{"formula": "CdSb2O4(1 0 0) slab", "sg": "C2/m", "xc": "r²SCAN+rVV10", "semilocal ionisation potential IP = E_vac − EV [eV]": 5.08, "CBM depth below vacuum (semi-local functional) [eV]": 2.32}
{"formula": "PbTi3O8(1 0 0) slab", "sg": "P-421m", "xc": "r²SCAN+rVV10", "semilocal ionisation potential IP = E_vac − EV [eV]": 7.62, "CBM depth below vacuum (semi-local functional) [eV]": 5.83}
{"formula": "NaGe2AsCl14(0001) slab", "sg": "P-31c", "xc": "r²SCAN+rVV10", "semilocal ionisation potential IP = E_vac − EV [eV]": 7.93, "CBM depth below vacuum (semi-local functional) [eV]": 6.05}
{"formula": "tungsten trioxide(0 1 0) slab", "sg": "Pnma", "measured": "WO3 (P21/c): surface electron affinity = 6.4 eV", "xc": "r²SCAN+rVV10", "semilocal ionisation potential IP = E_vac − EV [eV]": 9.01, "CBM depth below vacuum (semi-local functional) [eV]": 7.32}